Computed values

Sc2GeO5 (C2/c, #15) by DFT-r2SCAN (remark: without LO-TO splitting) => ω_max(Γ) 855 cm-1
tavorite-type HFeSO5 (C2/c), neutral S vacancy, 32-atom cell by DFT-HSE06 (remark: not the ground state) => calculated maximum gap around the Fermi energy 1.336 eV, calculated highest occupied to lowest unoccupied eigenvalue gap 0.266 eV, total magnetization of the cell 18 Bohr magnetons, max. atomic spin moment ms 4.201 Bohr magnetons
CaRhIn (Pnma, #62), (001) surface, Ca termination above Rh by DFT-r2SCAN => mean tensile surface stress (τ11 + τ22)/2 0.7 N/m
ErGa6 (P4/nbm, #125) by DFT-r2SCAN => unscreened Drude plasma energy 4.74 eV, smallest principal value of unscreened ħω_p 3.40 eV, ħω of the lowest plasmon 14.20 eV, plasmonic FOM (−Re ε/Im ε) at 633 nm 0.05, solar energy absorption of an opaque layer 34 %, T_lum (film thickness 10 nm) 11 %
TcSbO2F8 (P2_1/c, #14), (010) surface, O (out of SbOF2) termination above F, Tc, half a plane of O2F2, 2 F, 2 F, SbF2 (out of SbOF2) and SbOF2 by r2SCAN+rVV10 => surface energy σ 0.22 J/m²
amorphous Fe74Zr17C9 by DFT-r2SCAN (remark: a learned potential made the glass) => density d 7.26 g/cc
BaLa2RuO7 (P2_1/c, #14) by DFT-r2SCAN => average on-site force constant of Ba 91 N/m, average on-site force constant of La 164 N/m, average on-site force constant of Ru 570 N/m, average on-site force constant of O 147 N/m
PrPtSb (P6_3mc, #186) by DFT-r2SCAN => stiffness matrix element C11 182 GPa, stiffness matrix element C12 112 GPa, stiffness matrix element C13 61.0 GPa, stiffness matrix element C33 101 GPa, stiffness matrix element C44 43.3 GPa
Sr2WN3 (P-1, #2) by DFT-HSE06 => calculated Eg 1.71 eV
LaAcBe2O5 (Cc, #9) by DFT-r2SCAN => shear modulus μ 79 GPa, modulus of elasticity 200 GPa
BaO2 (barium peroxide) (C2/c, #15) by DFT-r2SCAN => calculated minimum direct energy gap 4.02 eV
Ir3Ni, slab cut parallel to the (100) plane, thickness ~8 Å, Ru replacing the outermost Ir atoms by DFT-HSE06 => work function φ 5.11 eV